Rh6Zn5Sn (Cmmm)
functional: r²SCAN
rhodium 4d density of states at the Fermi energy per eV per rhodium atom: 0.51
zinc 3d density of states at the Fermi energy per eV per zinc atom: 0.015
tin 5s density of states at the Fermi energy per eV per tin atom: 0.036
tin 5p density of states at the Fermi energy per eV per tin atom: 0.16

NdCoSb2 (P4/nmm)
functional: r²SCAN
neodymium 5d density of states at the Fermi energy per eV per neodymium atom: 0.32
cobalt 3d density of states at the Fermi energy per eV per cobalt atom: 0.57
antimony 5s density of states at the Fermi energy per eV per antimony atom: 0.028
antimony 5p density of states at the Fermi energy per eV per antimony atom: 0.25

BiTaTi6 (Amm2, orthorhombic)
functional: r²SCAN
titanium 3d density of states at the Fermi energy per eV per titanium atom: 0.88
tantalum 5d density of states at the Fermi energy per eV per tantalum atom: 0.65
bismuth 6s density of states at the Fermi energy per eV per bismuth atom: 0.010
bismuth 6p density of states at the Fermi energy per eV per bismuth atom: 0.098

NbRh2Zr6 (C2/m, monoclinic)
functional: r²SCAN
zirconium 4d density of states at the Fermi energy per eV per zirconium atom: 0.78
niobium 4d density of states at the Fermi energy per eV per niobium atom: 0.90
rhodium 4d density of states at the Fermi energy per eV per rhodium atom: 0.31

MnSbS3 (Pnma)
functional: r²SCAN+rVV10
manganese 3d density of states at the Fermi energy per eV per manganese atom: 0.16
antimony 5s density of states at the Fermi energy per eV per antimony atom: 0.003
antimony 5p density of states at the Fermi energy per eV per antimony atom: 0.028
sulfur 3p density of states at the Fermi energy per eV per sulfur atom: 0.084

Ba6NiPd (P-31c, trigonal)
functional: r²SCAN
barium 5d density of states at the Fermi energy per eV per barium atom: 0.59
nickel 3d density of states at the Fermi energy per eV per nickel atom: 0.12
palladium 4d density of states at the Fermi energy per eV per palladium atom: 0.045

BaMg9Rh2 (I41/amd, tetragonal)
functional: r²SCAN
barium 5d density of states at the Fermi energy per eV per barium atom: 1.24
rhodium 4d density of states at the Fermi energy per eV per rhodium atom: 0.43

HfRhSn (P-62m)
functional: r²SCAN
hafnium 5d density of states at the Fermi energy per eV per hafnium atom: 0.31
rhodium 4d density of states at the Fermi energy per eV per rhodium atom: 0.21
tin 5s density of states at the Fermi energy per eV per tin atom: 0.016
tin 5p density of states at the Fermi energy per eV per tin atom: 0.13

BaPt4Sn2 (I4/mcm, tetragonal)
functional: r²SCAN
barium 5d density of states at the Fermi energy per eV per barium atom: 0.35
platinum 5d density of states at the Fermi energy per eV per platinum atom: 0.31
tin 5s density of states at the Fermi energy per eV per tin atom: 0.082
tin 5p density of states at the Fermi energy per eV per tin atom: 0.41

SrAg12 (I4/mmm)
functional: r²SCAN
strontium 4d density of states at the Fermi energy per eV per strontium atom: 0.49
silver 4d density of states at the Fermi energy per eV per silver atom: 0.039

TmBi (thulium monobismuthide) (Fm-3m, cubic)
functional: r²SCAN+rVV10
thulium 5d density of states at the Fermi energy per eV per thulium atom: 0.14
bismuth 6s density of states at the Fermi energy per eV per bismuth atom: 0.001
bismuth 6p density of states at the Fermi energy per eV per bismuth atom: 0.078

FNiO2 (C2221, orthorhombic)
functional: r²SCAN+U
nickel 3d density of states at the Fermi energy per eV per nickel atom: 0.043
oxygen 2p density of states at the Fermi energy per eV per oxygen atom: 0.20
fluorine 2p density of states at the Fermi energy per eV per fluorine atom: 0.011

FeSc5Zn4 (P4/mmm, tetragonal)
functional: r²SCAN
scandium 3d density of states at the Fermi energy per eV per scandium atom: 1.01
iron 3d density of states at the Fermi energy per eV per iron atom: 1.58
zinc 3d density of states at the Fermi energy per eV per zinc atom: 0.019

La3Ag3Al (C2/m)
functional: r²SCAN
lanthanum 5d density of states at the Fermi energy per eV per lanthanum atom: 1.34
lanthanum 4f density of states at the Fermi energy per eV per lanthanum atom: 0.13
silver 4d density of states at the Fermi energy per eV per silver atom: 0.065
aluminum 3p density of states at the Fermi energy per eV per aluminum atom: 1.07

Au2BaCaGe2 (P-3m1, trigonal)
functional: r²SCAN
barium 5d density of states at the Fermi energy per eV per barium atom: 0.51
calcium 3d density of states at the Fermi energy per eV per calcium atom: 0.29
gold 5d density of states at the Fermi energy per eV per gold atom: 0.13
germanium 4s density of states at the Fermi energy per eV per germanium atom: 0.018
germanium 4p density of states at the Fermi energy per eV per germanium atom: 0.62

CuNi5 (Cmmm, orthorhombic)
functional: r²SCAN
nickel 3d density of states at the Fermi energy per eV per nickel atom: 1.23
copper 3d density of states at the Fermi energy per eV per copper atom: 0.34

La4HfN5 (I4)
functional: r²SCAN
lanthanum 5d density of states at the Fermi energy per eV per lanthanum atom: 0.40
lanthanum 4f density of states at the Fermi energy per eV per lanthanum atom: 0.040
hafnium 5d density of states at the Fermi energy per eV per hafnium atom: 0.089
nitrogen 2p density of states at the Fermi energy per eV per nitrogen atom: 0.045

IrPdV2 (Pmmn, orthorhombic)
functional: r²SCAN
vanadium 3d density of states at the Fermi energy per eV per vanadium atom: 0.90
iridium 5d density of states at the Fermi energy per eV per iridium atom: 0.32
palladium 4d density of states at the Fermi energy per eV per palladium atom: 0.13

Mn2O8Sr3Y (Amm2, orthorhombic)
functional: r²SCAN+U
strontium 4d density of states at the Fermi energy per eV per strontium atom: 0.003
yttrium 4d density of states at the Fermi energy per eV per yttrium atom: 0.006
manganese 3d density of states at the Fermi energy per eV per manganese atom: 0.19
oxygen 2p density of states at the Fermi energy per eV per oxygen atom: 0.033

CrO6OsTl (P312, trigonal)
functional: r²SCAN
thallium 6s density of states at the Fermi energy per eV per thallium atom: 0.072
thallium 6p density of states at the Fermi energy per eV per thallium atom: 0.055
chromium 3d density of states at the Fermi energy per eV per chromium atom: 0.51
osmium 5d density of states at the Fermi energy per eV per osmium atom: 0.99
oxygen 2p density of states at the Fermi energy per eV per oxygen atom: 0.20

Sc2PtSi (Amm2)
functional: r²SCAN
scandium 3d density of states at the Fermi energy per eV per scandium atom: 0.49
platinum 5d density of states at the Fermi energy per eV per platinum atom: 0.14
silicon 3p density of states at the Fermi energy per eV per silicon atom: 0.39

Mn2Ti3 (P4/mmm, tetragonal)
functional: r²SCAN
titanium 3d density of states at the Fermi energy per eV per titanium atom: 0.83
manganese 3d density of states at the Fermi energy per eV per manganese atom: 0.89

PdRh4Sb3Sr2 (P-4m2, tetragonal)
functional: r²SCAN
strontium 4d density of states at the Fermi energy per eV per strontium atom: 0.44
rhodium 4d density of states at the Fermi energy per eV per rhodium atom: 0.93
palladium 4d density of states at the Fermi energy per eV per palladium atom: 1.05
antimony 5s density of states at the Fermi energy per eV per antimony atom: 0.038
antimony 5p density of states at the Fermi energy per eV per antimony atom: 0.53

CuO8W2Yb (P2/c, monoclinic)
functional: r²SCAN
ytterbium 5d density of states at the Fermi energy per eV per ytterbium atom: 0.015
ytterbium 4f density of states at the Fermi energy per eV per ytterbium atom: 3.89
copper 3d density of states at the Fermi energy per eV per copper atom: 1.80
tungsten 5d density of states at the Fermi energy per eV per tungsten atom: 0.11
oxygen 2p density of states at the Fermi energy per eV per oxygen atom: 0.060

Ge5La8P (I-4, tetragonal)
functional: r²SCAN
lanthanum 5d density of states at the Fermi energy per eV per lanthanum atom: 1.13
lanthanum 4f density of states at the Fermi energy per eV per lanthanum atom: 0.084
germanium 4s density of states at the Fermi energy per eV per germanium atom: 0.009
germanium 4p density of states at the Fermi energy per eV per germanium atom: 0.11
phosphorus 3p density of states at the Fermi energy per eV per phosphorus atom: 0.059

Ag5GaMgZn2 (Cmc21, orthorhombic)
functional: r²SCAN
silver 4d density of states at the Fermi energy per eV per silver atom: 0.047
zinc 3d density of states at the Fermi energy per eV per zinc atom: 0.005
gallium 4s density of states at the Fermi energy per eV per gallium atom: 0.084
gallium 4p density of states at the Fermi energy per eV per gallium atom: 0.54

Co2Nb2Ni (Immm, orthorhombic)
functional: r²SCAN
niobium 4d density of states at the Fermi energy per eV per niobium atom: 0.79
cobalt 3d density of states at the Fermi energy per eV per cobalt atom: 0.55
nickel 3d density of states at the Fermi energy per eV per nickel atom: 0.63

Mg23PtY6 (Fm-3m, cubic)
functional: r²SCAN
yttrium 4d density of states at the Fermi energy per eV per yttrium atom: 1.95
platinum 5d density of states at the Fermi energy per eV per platinum atom: 0.15

Ag5AuTe3 (C2/c)
functional: r²SCAN
silver 4d density of states at the Fermi energy per eV per silver atom: 0.007
gold 5d density of states at the Fermi energy per eV per gold atom: 0.015
tellurium 5s density of states at the Fermi energy per eV per tellurium atom: 0.006
tellurium 5p density of states at the Fermi energy per eV per tellurium atom: 0.058

Mg11Pd4Pt9 (Cmmm)
functional: r²SCAN
palladium 4d density of states at the Fermi energy per eV per palladium atom: 0.17
platinum 5d density of states at the Fermi energy per eV per platinum atom: 0.13

Rh2RuZr5 (Pbam, orthorhombic)
functional: r²SCAN
zirconium 4d density of states at the Fermi energy per eV per zirconium atom: 0.92
ruthenium 4d density of states at the Fermi energy per eV per ruthenium atom: 0.43
rhodium 4d density of states at the Fermi energy per eV per rhodium atom: 0.35

Ca3MgSe8Y3 (R-3m, rhombohedral)
functional: r²SCAN+rVV10
calcium 3d density of states at the Fermi energy per eV per calcium atom: 0.26
yttrium 4d density of states at the Fermi energy per eV per yttrium atom: 0.64
selenium 4p density of states at the Fermi energy per eV per selenium atom: 0.025